Computed values

Crystal, Symmetry, Theory, Result
CeRhSb, "Pnma, orthorhombic", DFT (r2SCAN), volume of the unit cell 270.7 Å³; number of formula units Z 4
Ge3Si3N8, Cc, DFT (PBE), volume of the unit cell 653.1 Å³; number of formula units Z 4
TaNbO4, "P-421m, tetragonal", DFT (PBE), volume of the unit cell 143.9 Å³; number of atoms in the cell 12
NbPSe, "Immm, orthorhombic", DFT (PBEsol), volume of the unit cell 204.2 Å³; number of formula units Z 4
InAlN2, P3m1, PBE+D3(BJ), volume of the unit cell (4 atoms) 51.85 Å³
Sr4P2O, P21/m, r2SCAN+rVV10, volume of the unit cell (14 atoms) 394.5 Å³
Hf4Ru5Li, "P4/mmm, tetragonal", MACE-MPA-0 (machine-learned potential), volume of the unit cell 162.6 Å³; number of formula units Z 1; volume per atom 16.26 Å³
ZrSiCSn, "P3m1, trigonal", DFT (r2SCAN), volume of the unit cell (Z = 1) 76.62 Å³
Ag4Sb, "C2/m, monoclinic", MS-PBEl, volume of the unit cell 186.6 Å³; number of formula units Z 2; volume per atom 18.66 Å³
Ti4FeAu3, P4/mmm, DFT (PBEsol), volume of the unit cell 122.8 Å³; number of formula units Z 1; volume per atom 15.35 Å³
LiLa2AuO2Se2, P-4m2, TM, volume of the unit cell (8 atoms) 150.7 Å³; volume per atom 18.84 Å³
BaPb3, P63/mmc, DFT (r2SCAN), volume of the unit cell 275.9 Å³; number of formula units Z 2; volume per atom 34.49 Å³
InGa3PSb3, "P3m1, trigonal", SevenNet-0 (machine-learned potential), volume of the unit cell 233.2 Å³; number of formula units Z 1; volume per atom 29.15 Å³
PbSn, "R-3m, rhombohedral", DFT (PBE), "volume of the unit cell (hexagonal axes, 6 atoms) 179.9 Å³"
BaYB12, "P4/mmm, tetragonal", DFT (r2SCAN), volume of the unit cell (14 atoms) 145.3 Å³
Mg8Au2Ga3, "Cmmm, orthorhombic", DFT (r2SCAN), volume of the unit cell (26 atoms) 542.1 Å³